Simulation summary

| compound | system | theory | computed band gap [eV] | lab value |
|---|---|---|---|---|
| bixbyite Y2O3 | at the r2SCAN geometry | LC-ωPBE | 10.96 | band gap 5.6 eV (approximate value) |